First-principles data

DFT-r2SCAN run on GdLiRhSb in F-43m, 155Gd Mössbauer parameters finished: gadolinium isomer shift δIS (rel. to source in SmPd3 matrix) = 0.35 mm/s, Mössbauer quadrupole coupling of gadolinium = -0.02 mm/s, electric field gradient Vzz at Gd = -0.04 ×10²¹ V/m², gadolinium electric field gradient (EFG) asymmetry parameter = 0.00